Crystal & Symmetry & Theory & Minimum optical phonon frequency ω$_{min}$ at the Γ point (imaginary modes negative) [1/cm] \\
\hline
Ag$_2$ZnIn & Cmmm & MACE-MPA-0 (machine-learned potential) & 29.89 \\